DFT results

With r2SCAN+rVV10, we obtain for the (0001) surface plane of trigonal magnesium bromide [P-3m1] (outermost layer Br, subsurface Mg, from the bulk band edges) a surface ionization energy of 7.5 eV.
Calculations on triclinic C10H24ClGaN2O2 [P-1] with r2SCAN+rVV10 shifted to the HSE06 gap yield a n (λ = 589 nm, E at 36° to c) of 1.59, a real part of the refractive index at 589 nm with the electric field 54° off the b axis of 1.61 and a real part of the refractive index at 589 nm with the electric field 37° off the b axis of 1.62.